Simulation summary

Formula	Space group	Method	Result
PdAsO₄	C2/c, monoclinic	r2SCAN	occupation n_2p per O atom 4.9; O 2p-band center vs. VBM (occupied states) -3.23 eV
RbCuC₂	P4₂/mmc, tetragonal	r2SCAN	occupation n_4p per Rb atom 6.0; Rb 4p-band center vs. VBM (occupied states) -10.36 eV; occupation n_3d per Cu atom 9.6; Cu 3d-band center vs. VBM (occupied states) -1.28 eV; occupation n_2p per C atom 3.3; C 2p-band center vs. VBM (occupied states) -2.78 eV
RhIrIn2	Pmmm	r2SCAN	occupation n_5p per In atom 2.0; occupied In 5p band center relative to the Fermi level -4.39 eV
C₁₂H₁₂NaO₁₂Tb	C222₁, orthorhombic	r2SCAN+rVV10	occupation n_2p per O atom 4.8; O 2p-band center vs. VBM (occupied states) -3.44 eV
SrF	Fddd, orthorhombic	r2SCAN	occupation n_2p per F atom 5.8; occupied F 2p band center relative to the Fermi level -7.91 eV
Ca2Pt4Sn3Sb	P-4m2	r2SCAN	occupation n_5d per Pt atom 9.2; occupied Pt 5d band center relative to the Fermi level -3.62 eV; occupation n_5s per Sn atom 1.5; occupied Sn 5s band center relative to the Fermi level -7.91 eV; occupation n_5p per Sn atom 2.9; occupied Sn 5p band center relative to the Fermi level -3.56 eV
MnPd3Ag	P21/m	r2SCAN	occupation n_3d per Mn atom 5.4; occupied Mn 3d band center relative to the Fermi level -3.21 eV; occupation n_4d per Pd atom 9.5; occupied Pd 4d band center relative to the Fermi level -2.54 eV; occupation n_4d per Ag atom 9.8; occupied Ag 4d band center relative to the Fermi level -4.69 eV
α-BaCu₄S₃	-	r2SCAN	occupation n_5p per Ba atom 6.0; Ba 5p-band center vs. VBM (occupied states) -13.58 eV; occupation n_3d per Cu atom 9.8; Cu 3d-band center vs. VBM (occupied states) -2.59 eV; occupation n_3p per S atom 5.1; S 3p-band center vs. VBM (occupied states) -4.18 eV
CsPaIrO₆	Imma, orthorhombic	r2SCAN	occupation n_5p per Cs atom 5.9; Cs 5p-band center vs. VBM (occupied states) -7.09 eV; occupation n_6d per Pa atom 1.6; Pa 6d-band center vs. VBM (occupied states) -3.37 eV; occupation n_5f per Pa atom 1.5; Pa 5f-band center vs. VBM (occupied states) -2.01 eV
Ba₄Sb₂SiS₁₁	Cmc2₁, orthorhombic	r2SCAN+rVV10	occupation n_5p per Ba atom 6.0; Ba 5p-band center vs. VBM (occupied states) -12.59 eV; occupation n_5s per Sb atom 1.8; Sb 5s-band center vs. VBM (occupied states) -8.37 eV; occupation n_5p per Sb atom 2.5; occupation n_3p per Si atom 2.3
NbVCo	Amm2, orthorhombic	r2SCAN	occupation n_4d per Nb atom 4.3; occupied Nb 4d band center relative to the Fermi level -2.08 eV; occupation n_3d per V atom 4.0; occupied V 3d band center relative to the Fermi level -1.80 eV; occupation n_3d per Co atom 7.7; occupied Co 3d band center relative to the Fermi level -2.55 eV
Sc2Ti4Al3C3	C2/c	r2SCAN	occupation n_2p per C atom 3.4; occupied C 2p band center relative to the Fermi level -3.06 eV
Ca₃Mg₂Pd₃	P6₃/mcm, hexagonal	r2SCAN	occupation n_4d per Pd atom 9.7; occupied Pd 4d band center relative to the Fermi level -2.86 eV
Sr₂Rh₄SnBi₃	P4̄m2, tetragonal	r2SCAN	occupation n_6s per Bi atom 1.7; occupied Bi 6s band center relative to the Fermi level -11.61 eV; occupation n_6p per Bi atom 3.5; occupied Bi 6p band center relative to the Fermi level -3.48 eV
La3Mg4Sn4	Immm	r2SCAN	occupation n_5p per Sn atom 3.6; occupied Sn 5p band center relative to the Fermi level -2.33 eV
RbAg2FeV2O8	P-3	r2SCAN+U	occupation n_4p per Rb atom 6.0; Rb 4p-band center vs. VBM (occupied states) -8.94 eV; occupation n_4d per Ag atom 9.9; Ag 4d-band center vs. VBM (occupied states) -1.43 eV; occupation n_3d per Fe atom 5.6; Fe 3d-band center vs. VBM (occupied states) -6.13 eV
Sc2ZrAl6	P6/mmm	r2SCAN	occupation n_3d per Sc atom 2.0; occupied Sc 3d band center relative to the Fermi level -1.87 eV; occupation n_4d per Zr atom 3.3; occupied Zr 4d band center relative to the Fermi level -2.25 eV; occupation n_3p per Al atom 2.3; occupied Al 3p band center relative to the Fermi level -3.40 eV
LaAgGa	Imm2	r2SCAN	occupation n_5d per La atom 2.1; occupied La 5d band center relative to the Fermi level -2.30 eV; occupation n_4f per La atom 0.2; occupied La 4f band center relative to the Fermi level -1.56 eV; occupation n_4d per Ag atom 9.7; occupied Ag 4d band center relative to the Fermi level -5.28 eV
Y8PtIn3	P63mc	r2SCAN	occupation n_4d per Y atom 2.0; occupied Y 4d band center relative to the Fermi level -1.80 eV; occupation n_5d per Pt atom 8.8; occupied Pt 5d band center relative to the Fermi level -3.94 eV; occupation n_5s per In atom 1.2; occupied In 5s band center relative to the Fermi level -5.97 eV
La2Pd4Zn3In	P-4m2	r2SCAN	occupation n_3d per Zn atom 10; occupied Zn 3d band center relative to the Fermi level -7.36 eV; occupation n_5s per In atom 1.3; occupied In 5s band center relative to the Fermi level -5.77 eV; occupation n_5p per In atom 2.3; occupied In 5p band center relative to the Fermi level -2.84 eV
LaCuAuSi2	I-4m2	r2SCAN	occupation n_5d per La atom 2.4; occupied La 5d band center relative to the Fermi level -2.89 eV; occupation n_4f per La atom 0.2; occupied La 4f band center relative to the Fermi level -2.13 eV; occupation n_3d per Cu atom 9.7; occupied Cu 3d band center relative to the Fermi level -3.31 eV
ordered Y₃GeTe₁.₅Se₀.₅	C2/m, monoclinic	r2SCAN+rVV10	occupation n_4d per Y atom 2.0; occupied Y 4d band center relative to the Fermi level -3.16 eV; occupation n_4s per Ge atom 1.3; occupied Ge 4s band center relative to the Fermi level -8.43 eV; occupation n_4p per Ge atom 3.3; occupied Ge 4p band center relative to the Fermi level -1.98 eV
Fr₂BiInI₆	Fm3̄m, cubic	r2SCAN+rVV10	occupation n_6s per Bi atom 2.0; Bi 6s-band center vs. VBM (occupied states) -11.88 eV; occupation n_6p per Bi atom 2.4; occupation n_5s per In atom 1.7; In 5s-band center vs. VBM (occupied states) -4.25 eV; occupation n_5p per In atom 1.3
Ni₆GaB₂	Immm, orthorhombic	r2SCAN	occupation n_2p per B atom 2.7; occupied B 2p band center relative to the Fermi level -5.43 eV
V4ZnGaC2	P-6m2	r2SCAN	occupation n_4p per Ga atom 2.3; occupied Ga 4p band center relative to the Fermi level -3.58 eV; occupation n_2p per C atom 3.3; occupied C 2p band center relative to the Fermi level -4.67 eV
CoRh₃As₄	Pm, monoclinic	r2SCAN	occupation n_4p per As atom 3.4; occupied As 4p band center relative to the Fermi level -4.84 eV
Sc₄Rh₃Ge	Pmmm, orthorhombic	r2SCAN	occupation n_4p per Ge atom 3.2; occupied Ge 4p band center relative to the Fermi level -3.24 eV
YAu₈Ga₂	C2/m, monoclinic	r2SCAN	occupation n_4d per Y atom 2.1; occupied Y 4d band center relative to the Fermi level -3.17 eV; occupation n_5d per Au atom 9.7; occupied Au 5d band center relative to the Fermi level -4.78 eV; occupation n_4s per Ga atom 1.4; occupied Ga 4s band center relative to the Fermi level -6.75 eV
MgSn3Cl8	C222	r2SCAN+rVV10	occupation n_5s per Sn atom 2.0; Sn 5s-band center vs. VBM (occupied states) -5.36 eV; occupation n_5p per Sn atom 1.3; occupation n_3p per Cl atom 5.5; Cl 3p-band center vs. VBM (occupied states) -3.53 eV
C₆H₆AgNO₂	P2₁/c, monoclinic	r2SCAN+rVV10	occupation n_2p per N atom 3.7; N 2p-band center vs. VBM (occupied states) -4.56 eV; occupation n_1s per H atom 0.6; H 1s-band center vs. VBM (occupied states) -5.20 eV
Pd₈Al₂S	C2/m, monoclinic	r2SCAN	occupation n_4d per Pd atom 9.3; occupied Pd 4d band center relative to the Fermi level -2.96 eV; occupation n_3p per Al atom 2.0; occupied Al 3p band center relative to the Fermi level -3.88 eV; occupation n_3p per S atom 4.3; occupied S 3p band center relative to the Fermi level -6.08 eV
Sr₄CaGe₃	I4/mcm, tetragonal	r2SCAN	occupation n_4s per Ge atom 1.7; occupied Ge 4s band center relative to the Fermi level -7.27 eV; occupation n_4p per Ge atom 4.1; occupied Ge 4p band center relative to the Fermi level -1.04 eV